Simulation summary

r²SCANh predicts that InAl₂P₃ in #156 has a computed direct band gap of 2.97 eV, a density of 3.28 g/cm³ and an energy above the convex hull of competing phases of 28 meV per atom.

HSE06 hybrid DFT gives Cs₂CdTcCl₆ in #225 a computed direct band gap of 1.93 eV.

HSE06 hybrid DFT gives Cs₃NaTiO₄ in #198 a computed direct band gap of 3.58 eV.

r²SCAN+U gives Co6OF11 in Amm2 a computed direct band gap of 1.74 eV.

Experimentally, MgSiO3 (enstatite, Pbca) has a band gap of 8.8 eV (300 K, normal-incidence specular reflectance). Experimentally, MgSiO3 (phase not stated) has a density of 3.18 g/cm³. HSE06 hybrid DFT gives HT-clinoenstatite MgSiO₃ a computed direct band gap of 6.73 eV, a density of 3.08 g/cm³ and an energy above the convex hull of competing phases of 8 meV per atom.

HSE06 hybrid DFT predicts that TlBiGe₃Te₅ in #160 has a computed direct band gap of 0.83 eV.

HSE06 hybrid DFT predicts that Zr₂NbI₆ in #2 has a computed direct band gap of 0.74 eV.

HSE06 hybrid DFT gives MgIn₂SiP₄ in #31 a computed direct band gap of 2.41 eV.

HSE06 hybrid DFT predicts that Rb₂PtBr₄ in #123 has a computed direct band gap of 2.89 eV.

HSE06 hybrid DFT predicts that BiSeCl in #62 has a computed direct band gap of 2.03 eV.

HSE06 hybrid DFT gives TlF in #176 a computed direct band gap of 3.95 eV.

HSE06 hybrid DFT predicts that Ba4In2Ti2O11 in Amm2 has a computed direct band gap of 3.40 eV, a density of 6.03 g/cm³ and an energy above the convex hull of competing phases of 56 meV per atom.

r2SCAN meta-GGA gives GaCr₃S₆ in #146 a computed direct band gap of 1.36 eV.

DFT (PBEsol) predicts that TbScNb2O8 in P2 (remark: 4f levels left out) has a computed direct band gap of 3.53 eV.

HSE06 hybrid DFT gives ZnIBr in #59 a computed direct band gap of 3.31 eV.

Experimentally, SbSI (Pnma) has a smallest direct gap of 1.88 eV (paraelectric, along c, 298 K, E parallel to c, absorption edge) and a density of 5.33 g/cm³ (308 K, X-ray). HSE06+D3 predicts that SbSI in #62 has a computed direct band gap of 2.32 eV and a density of 5.59 g/cm³.